Calculated properties

N [P63/mmc] (at 1.5 GPa) was studied in r²SCAN+rVV10, where its effective mass of electrons equals 1.44 mₑ. Within r2SCAN, B3 H12 K1 N2 [Cmcm] is found to have an effective mass of electrons of 0.80 mₑ. Within r2SCAN, Sr2Zn2O2SeS [P3m1] is found to have an effective mass of electrons of 0.27 mₑ. As3 Ba2 Zn2 [C2/m] was studied in r²SCAN+rVV10, where its effective mass of electrons equals 0.43 mₑ. Within PBEsol, Cs2CaSnO4 [P1] is found to have an effective mass of electrons of 0.35 mₑ. TeO3 [P42/mnm] was studied in HSE06 with spin-orbit coupling where it matters, over all directions, where its effective mass of electrons equals 0.37 mₑ. Ge2 Mg1 O7 Sr2 [P-421m] was studied in r2SCAN, where its effective mass of electrons equals 0.43 mₑ. Within r2SCAN, Sr3GeO5 [I4cm] is found to have an effective mass of electrons of 0.42 mₑ. Within r²SCAN+U, Li4FeSbTe2O12 [P1] is found to have an effective mass of electrons of 0.71 mₑ. Within r²SCAN+rVV10, C20H22N4O6 [P-1] is found to have an effective mass of electrons of 8.70 mₑ. Within r2SCAN, chalcopyrite CuAlSe2 is found to have an effective mass of electrons of 0.16 mₑ. Within r2SCAN, La4 Mg1 O13 Si3 [P63] is found to have an effective mass of electrons of 1.00 mₑ. KFeS2 [C2/c] was studied in r2SCAN, where its effective mass of electrons equals 5.10 mₑ. Within r²SCAN+U+rVV10, Br6 Mn1 Sn1 Sr1 [P-31c] is found to have an effective mass of electrons of 0.71 mₑ. Au(AsF6)F [P21/c] was studied in r²SCAN+rVV10, where its effective mass of electrons equals 4.80 mₑ. Ba1 Cs2 Te2 [Ibam] was studied in r2SCAN, where its effective mass of electrons equals 0.34 mₑ. Within PBEsol, Au1 Ga1 Zr1 [F-43m] is found to have an effective mass of electrons of 0.37 mₑ. Within r²SCAN+U+rVV10, Cl8 Fe2 Tc1 [C2/m] is found to have an effective mass of electrons of 22.00 mₑ. Within r2SCAN, Cu2 Lu1 O2 Se2 Tm1 [P4mm] is found to have an effective mass of electrons of 0.25 mₑ. Within PBEsol, Be2 H6 Ru1 [Fm-3m] (remark: doubtful) is found to have an effective mass of electrons of 0.67 mₑ. Within r2SCAN, Ag2 Mg1 S4 Ti1 [I-4] is found to have an effective mass of electrons of 1.60 mₑ. S4 Te3 Y4 [C2/m] was studied in OFR2, where its effective mass of electrons equals 0.40 mₑ. Within r2SCAN, Rb2CrMoN4 [R3] is found to have an effective mass of electrons of 0.66 mₑ. Within r2SCAN, BaAg2CuF6 [P21/c] is found to have an effective mass of electrons of 10.00 mₑ. Within r²SCAN+rVV10, C14H17ClN2 [P-1] is found to have an effective mass of electrons of 2.60 mₑ. Cr2 Mg2 O7 [C2/m] was studied in PBEsol (remark: doubtful), where its effective mass of electrons equals 1.92 mₑ. CuSc5Se8 [F-43m] was studied in r2SCAN, where its effective mass of electrons equals 0.78 mₑ. Al2 Si1 Te6 [C2/c] was studied in r²SCAN+rVV10, where its effective mass of electrons equals 1.20 mₑ. C8H4Cl2N2 [C2/c] (at 1 GPa) was studied in LDA, where its effective mass of electrons equals 3.25 mₑ. Within HSE06, CaN2 [I4/mmm] is found to have an effective mass of electrons of 0.41 mₑ. Cs3Bi2NpS6 [C2/m] was studied in r²SCAN+rVV10, where its effective mass of electrons equals 0.78 mₑ. Within r2SCAN, F6 K2 Li1 Pd1 [I4/mmm] is found to have an effective mass of electrons of 3.60 mₑ.